Formula & Symmetry & Functional & Bulk modulus B [GPa] \\
\hline
tetragonal Pd$_{15}$InBi$_{4}$ & P4/mmm & r2SCAN meta-GGA & 144 \\